crystal & space group & functional & remark & net moment per formula unit [μB] \\
\hline
Ba2ThTcO6 & Fm-3m & r²SCAN & - & 0.00 \\
Mg(BF4)(HF2) & Cmme & r²SCAN+rVV10 & - & 0.00 \\
MnRhPtGa & F-43m & GGA-PBEsol & another spin order may be lower & 4.53 \\
orthorhombic ReO2 & - & GGA-PBEsol & - & 0.00 \\
Ba7CuFe8As16O44 & P1 & r²SCAN+U & the magnetic order is undecided & 1.00 \\
CuVOTe & P4/nmm & PBE+U & another spin order may be lower & 2.10 \\
ZnGeN2 & Pmc21 & r²SCAN & - & 0.00 \\
BaGd2O4 & Pnma & HSE & - & 0.00 \\
ZnU2O6 & P321 & r²SCAN & - & 0.00 \\
antifluorite Mg2Ge & Fm-3m & r²SCAN & - & 0.00 \\
Cd4Te2SeS & I-42m & r²SCAN & - & 0.00 \\
FeCo2Pt5 & Cmmm & BEEF-vdW & another spin order may be lower & 8.42 \\
DyAl2PBr6 & P-1 & r²SCAN+rVV10 & 4f moments left out & 0.00 \\
TcNi6Ga & P4/mmm & GGA-PBEsol & - & 0.00 \\
Co2Al & I4/mcm & r²SCAN & another spin order may be lower & 2.89 \\
Na4Tl2Cr2O7 & P2/c & r²SCAN & another spin order may be lower & 4.00 \\
PtSn4 & Ccce & r²SCAN & - & 0.00 \\
TiSiTe & P4/nmm & r²SCAN & - & 0.00 \\
Th2Au & I4/mcm & r²SCAN+rVV10 & - & 0.00 \\
LuNiSi & Pnma & r²SCAN & - & 0.00 \\
alpha′-FeCo & - & WC & - & 4.44 \\
BaMnF4 & Cmc21 & RPBE & in its own antiferromagnetic order & 0.00 \\
Na2MgTl & P63/mmc & r²SCAN & - & 0.39 \\
SrScSiH & P-6m2 & HSE & - & 0.00 \\